First-principles data

crystal  symmetry  theory  remark  magnetic moment [μB per formula unit]
trigonal Li15Mg6Cu15Sb4  P-3m1, no. 164  DFT-PBEsol  -  0.00
orthorhombic Ca2CoFe2N3  Immm, no. 71  DFT-r2SCAN  -  0.00
cubic ScNi  Pm-3m, no. 221  DFT-PBEsol  -  0.00
tetragonal Ba3Sc2O5Cl2  I4/mmm, no. 139  optB86b-vdW  -  0.00
GaAlN2H4  P3m1  r2SCAN+D4  -  0.00
stannite-type Cu2ZnSiTe4  -  r2SCAN+rVV10  -  0.00
CaMnF5  C2/c  r2SCAN+rVV10  -  0.00
cubic Ti4Mn2O  Fd-3m, no. 227  DFT-r2SCAN  -  2.38
K2InPuO6  Fm-3m  r2SCAN+U  -  0.00
monoclinic Hf2TiS4  C2/m, no. 12  DFT-r2SCAN  -  0.00
monoclinic B4C (tetraboron carbide)  Cm, no. 8  DFT-r2SCAN  -  0.00
tetragonal AuMnSb  P4/nmm, no. 129  DFT-r2SCAN  not the ground state  4.45